Simulation summary

| crystal | space group | system | theory | remark | result |
|---|---|---|---|---|---|
| Mg2NSnY | P4/mmm | - | GGA-PBEsol | - | in-plane ρ_0 × λ (⊥ c) 86.76 10⁻¹⁶ Ω m²; product of resistivity and electron mean free path along the c direction 186.7 10⁻¹⁶ Ω m²; Hill-averaged Poisson ratio 0.195; v_L (polycrystal) 5.976 km s⁻¹; v_t (polycrystal) 3.678 km s⁻¹; Debye temperature Θ_D from the average sound velocity 459.5 K |
| ScAsS | Pnma | (102) surface, ending in As over S, from the bulk band edges | r²SCAN | - | E_vac − E_VBM 5.7 eV |
| C4Nb2Ti3 | C2/m | - | r²SCAN | - | number of 3d electrons per titanium atom in filled states 2.8; occupied Ti 3d band centre relative to E_F -3.00 eV; number of 4d electrons per niobium atom in filled states 4.0; number of 2p electrons per carbon atom in filled states 3.3; occupied C 2p band centre relative to E_F -3.73 eV |
| B2Ba2O6Sr | C2/m | - | r²SCAN | - | E_form -3.1 eV per atom |
| Cu(111)/LiNbO3(11−20) (lithium niobate type) | - | - | r2SCAN+rVV10 | this method failed a lab check: a work of adhesion's change between two substrates | work of separation 0.81 J m⁻²; work of adhesion (capped at twice the metal surface energy) 0.81 J m⁻²; Young–Dupré contact angle 124 ° |
| HgSe2Zn | P6_3mc | - | Stillinger-Weber (force field) | - | frequency of the lowest Γ-point optical mode (negative values denote imaginary frequencies) 31.10 1/cm |
| Mg2Te3Zn | Cc | - | r2SCAN+rVV10 | - | hole effective mass at 6 degrees from the direction perpendicular to the ab plane 0.61 m_e; hole effective mass along b 0.86 m_e; m_h at 6° to [100] 0.97 m_e |
| CGe5Si6 | C2 | - | GGA-PBEsol | - | volume 19 Å^3/atom |
| Br4I2K2Ta | I4/mmm | - | r²SCAN | - | average DOS within approximately ±0.4 eV of the Fermi level 0.692 states/eV per atom |
| γ-Hf(H2PO4)(PO4)·2H2O | - | - | r²SCAN | - | NLO coefficient d_powder 0.13 pm/V; max. d_SHG (all polarizations parallel) 0.27 pm/V; Miller's delta 0.043 pm/V |
| Ge2Ni2Sr | I4/mmm | - | r²SCAN | - | ρλ figure of merit along the worst transport axis 15.5 ×10⁻¹⁶ Ω m² |
| Hg3S2Se | Cc | - | r2SCAN+rVV10 | without LO-TO splitting | highest Γ-point phonon frequency 279 1/cm |